Computed values

formula, symmetry, method, result
ZnTa2O6, P42/mnm, r²SCAN, hole Fröhlich coupling constant 3.12; stabilisation energy of the hole polaron 271 meV; average LO phonon energy 83 meV
ordered Ga0.2Al0.8P, "Imm2, orthorhombic", r²SCAN, hole Fröhlich coupling constant 0.372; stabilisation energy of the hole polaron 22 meV; average LO phonon energy 58 meV
CaCu2GeS4, "I-42m, tetragonal", r²SCAN, hole Fröhlich coupling constant 0.943; stabilisation energy of the hole polaron 33 meV; hole polaron effective mass 1.1 mₑ; average LO phonon energy 34 meV
ScSbSe3, R3m, r2SCAN+rVV10 and r2SCAN, hole Fröhlich coupling constant 1.18; stabilisation energy of the hole polaron 27 meV; hole polaron effective mass 0.83 mₑ; average LO phonon energy 22 meV
C8H6O5Zn, "C2/c, monoclinic", r2SCAN+rVV10 and r2SCAN, hole Fröhlich coupling constant 4.79; stabilisation energy of the hole polaron 206 meV; average LO phonon energy 39 meV
Y4TiSi2O9F6, Cmcm, r²SCAN, hole Fröhlich coupling constant 9.16; average LO phonon energy 71 meV
ZnBeTe2, "Pmn21, orthorhombic", r2SCAN+rVV10 and r2SCAN, hole Fröhlich coupling constant 0.417; stabilisation energy of the hole polaron 14 meV; hole polaron effective mass 0.43 mₑ; average LO phonon energy 34 meV
AgCrO3F, "C2/m, monoclinic", r²SCAN, hole Fröhlich coupling constant 5.08; stabilisation energy of the hole polaron 127 meV; average LO phonon energy 22 meV